Task: estimate the r2SCAN result for La$_{6}$MgFe$_{2}$ in Immm, No. 71.
Answer: ħω_p 1.83 eV, rms band velocity at the Fermi level 2.13 ×10⁵ m/s, resistivity–mean free path product (ρλ) 34.2 ×10⁻¹⁶ Ω m², minimum plasma frequency 1.62 eV, largest principal plasma frequency 2.14 eV and ρλ product along the best axis 25.7 ×10⁻¹⁶ Ω m²

Task: estimate the r2SCAN result for Mg$_{2}$FeRh$_{3}$ in P4/mmm, No. 123.
Answer: bulk modulus K 150 GPa

Q: What does r2SCAN give for a NbRh/a-HfO$_{2}$ stack (remark: a learned potential made the glass; this method failed a lab check: effective work function on HfO₂)?
A: The effective workfunction Φ$_{eff}$ is 3.903 eV.

Q: What does r2SCAN give for Ti8C3N3S2 in P-3m1?
A: The ε$_{1}$ at 633 nm is -9.7 and the imaginary relative permittivity (2nk) at 633 nm is 16.